r2SCAN with HSE06 band edges gives substitutional iron on the scandium site in CaO$_{4}$Sc$_{2}$ [Cmcm, orthorhombic] a number of unpaired spins in charge state +2 of 3, a number of unpaired spins in charge state +1 of 4, a number of unpaired spins in charge state 0 of 5 and a number of unpaired spins in charge state -1 of 4.